| formula | functional | cohesive energy by the RPA [eV per atom] | observed |
|---|---|---|---|
| rock salt NiO | the RPA on formation and cohesion (on r²SCAN's orbitals) | 4.48 | cohesive energy 4.8 eV per atom |